NaBa3PaO6 (No. 167) by DFT-HSE06 => computed Eg (direct) 5.52 eV, computed band gap including spin-orbit coupling 5.22 eV, computed spin-orbit-corrected direct band-gap energy 5.25 eV
BaMgVF7 (No. 14) by DFT-HSE06 => computed Eg (direct) 3.66 eV
Li2CaNiS3 (No. 160) by DFT-HSE06 => computed Eg (direct) 3.10 eV
C13H17ClN2O (No. 2) by DFT-HSE06 => computed Eg (direct) 4.86 eV, computed band gap including spin-orbit coupling 4.86 eV